Computed values

compound & space group & theory & result \\
\hline
CoSi4 & I4/mmm & r2SCAN meta-GGA & unit cell volume 139.3 Å³; number of formula units Z 2; volume per atom 13.93 Å³ \\
TmAu$_{3}$ & No. 59 & revTPSS & unit cell volume (8 atoms) 149.1 Å³; volume per atom 18.64 Å³ \\